Simulation summary

Q: What does r²SCAN give for Pd2CuZn3 [P4/mmm]?
A: The electron-phonon coupling strength is 0.25, the share of the total EPC constant due to the three lowest-frequency phonon branches is 41 %, the superconducting transition temperature is 0.00 K, the anisotropic superconducting transition temperature is 0.00 K, the renormalized Sommerfeld coefficient γ_0(1 + λ_ep) is 4.3 mJ/(K² mol of formula units) and the density of states at the Fermi level for both spins is 0.24 per eV per atom.

Q: What does HSE give for an orthorhombic CdAsP(001) slab [I212121, orthorhombic] (P termination above 2 Cd, from the bulk band edges)?
A: The VBM depth below vacuum is 5.6 eV.

Task: estimate the rVV10 result for Cd3NCl2I [Pm] (remark: without LO-TO splitting).
Answer: highest Γ-point phonon frequency 496 cm⁻¹

Q: What does r²SCAN give for monoclinic Ni2HoB2 [C2/c, monoclinic]?
A: The elastic stiffness constant C46 is -19.7 GPa.

Q: What does r²SCAN+rVV10 give for BL NbCoTe2 (remark: this method failed a lab check: work of separation)?
A: The separation energy per unit area is 0.370 J/m2.

Measurements on BaSnO3 (cubic perovskite, Pm-3m) find an electron mass of 0.19 m_e (film, 1.6e+19 carriers per cm³, n-type, at or below this carrier density).
Q: What does r²SCAN+rVV10 give for cubic perovskite barium stannate?
A: The electron density-of-states effective mass is 0.20 m_0, the hole density-of-states effective mass is 6.35 m_0, the closest approach in energy of the next band to the lowest conduction band in the vicinity of the CBM is 3.76 eV, the smallest principal value of the conduction-band effective mass tensor is 0.21 m_0, the maximum directional electron effective mass is 0.21 m_0 and the splitting between the spin-up and spin-down conduction band minima is 0.00 eV.

Task: estimate the HSE06+D3 result for rhombohedral AgCaSeI [R-3m, rhombohedral] (fixed CaAgTeI cell).
Answer: lowest zone-center optical phonon frequency (negative if imaginary) 21.64 cm⁻¹

Task: estimate the r²SCAN result for trigonal Ga2TaTi3N2 [P3m1, trigonal].
Answer: elastic stiffness constant C11 323 GPa, elastic stiffness constant C12 108 GPa, elastic stiffness constant C13 122 GPa, elastic stiffness constant C33 318 GPa, elastic stiffness constant C44 134 GPa and elastic stiffness constant C14 -3.8 GPa

Q: What does r²SCAN give for a random alloy of Gd0.125Sc0.875AlO3 [Pnma]?
A: The heat of formation is -3.6 eV atom⁻¹.

Q: What does r²SCAN+rVV10 give for KReH2Br8 [P-1]?
A: The mean atomic volume is 29 A^3/atom.

Task: estimate the LDA result for rhombohedral CrAgTe2 [R-3m, rhombohedral].
Answer: net magnetic moment μ 0.8 μB per atom

Q: What does r²SCAN+rVV10 with HSE06 band edges give for the I self-interstitial (I_i) in trigonal bismuth triiodide [P-31m, trigonal]?
A: The zero-phonon transition energy for hole capture by the q = -1 defect is 1.44 eV, the reorganization energy for hole capture by the q = -1 defect is 0.60 eV, the mean phonon energy E_ph for capture of a hole by the -1 charge state is 7 meV, the Huang–Rhys factor S (lower bound, hole capture, q = -1) is 86.5, the classical nonradiative hole-trapping barrier (defect charge -1 before capture) is 0.30 eV and the PL band maximum ħω_max for radiative capture of a VBM hole in charge state -1 is 0.84 eV.

Q: What does r²SCAN+rVV10 give for F-43m TiPtGe(110) on I-42d CdSiAs2(101)?
A: The work of separation per unit area is 1.76 J/m2, the shortest distance across the interface is 2.41 angstrom and the dipole potential step across the interface is -0.00254 eV.

Q: What does r²SCAN+rVV10 give for tetragonal Ba8As5O [I-4, tetragonal]?
A: The mean atomic volume is 33 A^3/atom.

Task: estimate the r²SCAN with spin–orbit coupling result for 1T-zirconium diselenide [P-3m1, trigonal] (remark: The undoped crystal's own electrons and holes change the coefficient by 10 μV/K or more up to 10¹⁹ per cm³ at 600 K and up to 10¹⁹ at 900 K, and the second set's often at heavier doping and lower temperature too. Those values hang on the gap, and on giving electrons and holes the same relaxation time. r2SCAN usually makes a gap too narrow. HSE06 gives these bands a gap of 0.80 eV).
Answer: intrinsic Seebeck coefficient along the a axis at 300 K -344 μV/K, intrinsic Seebeck coefficient along the a axis at 600 K -174 μV/K, intrinsic Seebeck coefficient along the a axis at 900 K -125 μV/K, Seebeck tensor component S_cc at 300 K without doping 613 μV/K, Seebeck tensor component S_cc at 600 K without doping 379 μV/K and Seebeck tensor component S_cc at 900 K without doping 301 μV/K

Q: What does r²SCAN give for tetragonal Ag2SmSi2 [I4/mmm, tetragonal]?
A: The free-carrier plasma frequency is 4.4 eV, the root-mean-square Fermi velocity is 0.85 ×10⁶ m/s, the electron–phonon coupling-weighted log-average phonon energy ħω_log is 17 meV, the Allen–Dynes root-mean-square phonon frequency ω_2 is 23 meV, the Eliashberg function moment 2∫ω α²F(ω) dω is 110 meV² and the phonon energy at 50% of the integrated e-ph coupling strength λ is 14 meV.

Task: estimate the HSE result for monoclinic CaAsP [Pm, monoclinic].
Answer: calculated smallest direct gap 0.27 eV, bandgap calculated with spin–orbit coupling (SOC) 0.10 eV and calculated direct gap E_g,dir with spin-orbit coupling included 0.27 eV

Task: estimate the HSE result for a Cr atom occupying a Ti lattice site (Cr_Ti) in monoclinic TiBa2S4 [P21/m, monoclinic].
Answer: (+1/0) charge transition level above the VBM 0.50 eV, (+1/0) charge transition level below the CBM 2.80 eV, (0/-1) charge transition level above the VBM 2.04 eV, (0/-1) charge transition level below the CBM 1.26 eV, (-1/-2) charge transition level above the VBM 3.02 eV and (-1/-2) charge transition level below the CBM 0.28 eV

Task: estimate the GFN1-xTB (tight binding) result for orthorhombic CSi5 [Cmc21, orthorhombic].
Answer: mean atomic volume 19 A^3/atom

Q: What does r²SCAN give for paired Si-on-Ti and Ti-on-Si antisites in fresnoite (TiBa2Si2O8) (charge: 0)?
A: The defect formation energy E_form of a closely spaced antisite pair is 1.98 eV.

Task: estimate the PET-MAD-S 1.6 (machine-learned potential) result for orthorhombic Al2Ga2PN3 [Pmm2, orthorhombic].
Answer: lowest zone-center optical phonon frequency (negative if imaginary) 134.8 cm⁻¹

Task: estimate the r²SCAN result for ZrNbW4 [F-43m].
Answer: real permittivity ε′ at 633 nm 13 and imaginary permittivity ε″ at 633 nm 33

Task: estimate the r²SCAN result for monoclinic Sc6As2P3S [C2/m, monoclinic].
Answer: maximum ρλ over the transport axes 38.2 ×10⁻¹⁶ Ω m²

Task: estimate the r²SCAN+U result for monoclinic NiCd2TeO6 [P21/c, monoclinic].
Answer: maximum spin moment within an atomic sphere 1.72 Bohr magnetons and E(best non-AM order) − E(best AM order) -1.8 meV per magnetic atom